## Ag4Cd2Al3 [R3m]
PBEsol results
magnetic moment per formula unit: 0.00 μB

## niobium vanadium boride (Nb2VB6) [P6/mmm, hexagonal]
r2SCAN+rVV10 results
magnetic moment per formula unit: 0.00 μB

## strontium neodymium telluride (SrNd2Te4) [I-42d, tetragonal]
PBE results
remark: 4f moments left out
magnetic moment per formula unit: 0.00 μB

## cobalt manganese sulfide (CoMnS2) [P-3m1, trigonal]
r2SCAN results
magnetic moment per formula unit: 2.0 μB

## zirconium chromium nitride (Zr4CrN5) [R-3m, rhombohedral]
LDA results
remark: another spin order may be lower
magnetic moment per formula unit: 1.87 μB

## Li2CrOCl5 [Cm]
mTASK results
remark: another spin order may be lower
magnetic moment per formula unit: 1.00 μB

## LaSiTe3 [P21/c, monoclinic]
r2SCAN+rVV10 results
magnetic moment per formula unit: 0.00 μB

## PuNi3-type Ir3Y
r2SCAN results
magnetic moment per formula unit: 0.00 μB